monoclinic KLaSiTe₄ (#4)
functional: r2SCAN+rVV10
K-site V_zz: 0.79 ×10²¹ V/m²
EFG asymmetry parameter η at the K site: 0.33
abs(C_Q) for K: 1.15 MHz
highest K NQR frequency: 0.585 MHz
La-site V_zz: -5.59 ×10²¹ V/m²
EFG asymmetry parameter η at the La site: 0.27

orthorhombic La₂YTe₄ (#74)
functional: r2SCAN+rVV10
V/N: 35.6 Å^3/atom